Computed values

| Compound | Space group | Theory | Remark | Result | observed |
|---|---|---|---|---|---|
| Cs7LiPb8 | C2/c | r2SCAN+rVV10 | - | density 6.00 g/cc; signed distance to the hull of all other phases (positive above) 49 meV atom⁻¹; cohesive energy per atom 2.35 eV atom⁻¹ | - |
| amorphous Zr65Ta35 oxide | - | r2SCAN+rVV10 | a learned potential made the glass | density 6.49 g/cc | - |
| rhombohedral SnCsH3 | R3m | r2SCAN+rVV10 | - | density 3.92 g/cc; signed distance to the hull of all other phases (positive above) 49 meV atom⁻¹; cohesive energy per atom 2.39 eV atom⁻¹ | - |
| PrAgSb2 | P4/nmm | r²SCAN | - | density 7.79 g/cc; signed distance to the hull of all other phases (positive above) -60 meV atom⁻¹; density of states at the Fermi level 0.18 per eV per atom | - |
| monoclinic GaSmSe2 | Pm | GGA-PBEsol | - | density 6.969 g/cc; mean NN distance 2.647 Å; unit-cell parameter a 3.952 Å; unit-cell parameter b 4.166 Å; length of lattice vector c 5.806 Å; angle between the a and c axes of the conventional cell 109.5 ° | - |
| orthorhombic Y2CaTe4 | Pnma | r²SCAN | - | density 5.16 g/cc; signed distance to the hull of all other phases (positive above) 25 meV atom⁻¹; cohesive energy per atom 4.51 eV atom⁻¹ | - |
| amorphous Si18Ga7Se56.2Te18.8 | - | a learned potential | - | density 3.969 g/cc; atomic density 30.536 atoms/nm³; average coordination number 2.540 | - |
| Nd11As12Se11 | C2/m | r2SCAN+rVV10 | - | density 6.80 g/cc; signed distance to the hull of all other phases (positive above) 18 meV atom⁻¹; density of states at the Fermi level 0.06 per eV per atom | - |
| hexagonal TaRu2Ba3O9 | P63/mmc | r²SCAN | - | density 7.68 g/cc | - |
| amorphous Zn32Al31In28Sn9 oxide | - | r2SCAN+rVV10 | a learned potential made the glass | density 5.28 g/cc | - |
| amorphous tin indium silicon oxide (In/(Sn+In+Si) = 0.14, Si/(Sn+In+Si) = 0.06) | - | r2SCAN+rVV10 | a learned potential made the glass | density 6.30 g/cc | - |
| monoclinic ordered Al0.25In0.75Se2 | Cm | r2SCAN+D3(BJ) | - | density 5.509 g/cc; mean NN distance 2.515 Å; unit-cell parameter a 22.47 Å; unit-cell parameter b 3.837 Å; length of lattice vector c 7.153 Å; angle between the a and c axes of the conventional cell 101.3 ° | - |
| amorphous B69Mg31 oxide | - | r2SCAN+rVV10 | a learned potential made the glass | density 2.342 g/cc; Young's modulus (Y) 68.653 GPa; cation coordination number (mean) 3.766; mean bond distance 1.667 Å; formation energy per atom -2.660 eV atom⁻¹ | - |
| hexagonal AlHfC | P63mc | r²SCAN | - | density 8.77 g/cc; signed distance to the hull of all other phases (positive above) 317 meV atom⁻¹; cohesive energy per atom 6.28 eV atom⁻¹; density of states at the Fermi level 0.65 per eV per atom | - |
| triclinic Ga2Sr3O6 | P1 | r²SCAN | - | density 4.64 g/cc; signed distance to the hull of all other phases (positive above) 32 meV atom⁻¹; cohesive energy per atom 5.19 eV atom⁻¹ | - |
| orthorhombic La2BaGeN4 | Cmcm | r²SCAN | - | density 6.34 g/cc | - |
| TaCo4Ge4 | P21/m | r²SCAN | - | density 9.77 g/cc; signed distance to the hull of all other phases (positive above) 100 meV atom⁻¹; cohesive energy per atom 4.84 eV atom⁻¹; density of states at the Fermi level 0.40 per eV per atom | - |
| amorphous In–Sb–Se (7 at.% In, 21 at.% Sb and 72 at.% Se) | - | r2SCAN+rVV10 | - | density 5.004 g/cc; mean bond distance 2.605 Å; formation energy per atom -0.159 eV atom⁻¹ | - |
| cubic Rh4CoNiO8 | F-43m | r²SCAN | - | density 7.12 g/cc; signed distance to the hull of all other phases (positive above) 29 meV atom⁻¹; cohesive energy per atom 4.82 eV atom⁻¹ | - |
| rhombohedral CoHgF2 | R-3m | r2SCAN+U+rVV10 | elastically unstable | density 7.08 g/cc | - |
| B2O3 | P3121 | r²SCAN | - | density 1.10 g/cc; cohesive energy per atom 6.68 eV atom⁻¹ | B2O3 (amorphous): density = 1.844 g/cm³ (291 to 298 K); B2O3 (phase not stated): cohesive energy = 3145.7 kJ/mol, or 6.5206 eV per atom (298 K, standard enthalpy of atomisation) |
| orthorhombic CrFeBa2O5 | Pmc21 | r2SCAN+U | - | density 5.48 g/cc; signed distance to the hull of all other phases (positive above) -18 meV atom⁻¹ | - |
| orthorhombic ZnLa3O | Imma | r2SCAN+rVV10 | - | density 6.66 g/cc; signed distance to the hull of all other phases (positive above) 14 meV atom⁻¹; cohesive energy per atom 4.82 eV atom⁻¹; density of states at the Fermi level 0.62 per eV per atom | - |
| monoclinic Pd10TaHf | C2/m | r²SCAN | - | density 12.83 g/cc; mean NN distance 2.732 Å; unit-cell parameter a 7.959 Å; unit-cell parameter b 7.959 Å; length of lattice vector c 6.148 Å; angle between the a and c axes of the conventional cell 108.9 ° | - |
| Zr–W–Si glass (67 at.% Zr, 21 at.% W and 12 at.% Si) | - | r²SCAN | a learned potential made the glass | density 8.342 g/cc; average coordination number 12.277; mean bond distance 3.083 Å; formation energy per atom -0.050 eV atom⁻¹ | - |
| tetragonal Y2Sr3O6 | I4/mmm | r²SCAN | - | density 4.74 g/cc | - |
| orthorhombic AlGa3In2P6 | Pmm2 | r²SCAN | - | density 4.093 g/cc; mean NN distance 2.397 Å; unit-cell parameter a 3.956 Å; unit-cell parameter b 11.89 Å; length of lattice vector c 5.624 Å; mean distance d_avg of the 4 nearest atoms from the P site 2.430 Å | - |
| SiS2 | Pna21 | r²SCAN | - | density 2.30 g/cc; signed distance to the hull of all other phases (positive above) 49 meV atom⁻¹; cohesive energy per atom 4.24 eV atom⁻¹ | SiS2 (Ibam): density = 2020 kg/m³ (298 K), cohesive energy = 4.21 eV per atom (heats of formation) |
| rhombohedral Ti8C5 | R-3m | r²SCAN | - | density 4.58 g/cc; signed distance to the hull of all other phases (positive above) 21 meV atom⁻¹; cohesive energy per atom 6.65 eV atom⁻¹; density of states at the Fermi level 0.34 per eV per atom | - |
| orthorhombic ordered Mg0.75Hg0.25Se | Pmm2 | GGA-PBEsol | - | density 4.562 g/cc; mean NN distance 2.580 Å; unit-cell parameter a 4.254 Å; unit-cell parameter b 8.460 Å; length of lattice vector c 5.961 Å; mean distance d_avg of the 4 nearest atoms from the Mg site 2.571 Å | - |
| tetragonal Pd7ScAs2 | I4/mmm | r²SCAN | - | density 9.57 g/cc; signed distance to the hull of all other phases (positive above) 23 meV atom⁻¹; cohesive energy per atom 4.45 eV atom⁻¹; density of states at the Fermi level 0.40 per eV per atom | - |
| monoclinic Sn4PbCa7Se16 | C2/m | HSEsol | - | density 4.65 g/cc; signed distance to the hull of all other phases (positive above) 49 meV atom⁻¹ | - |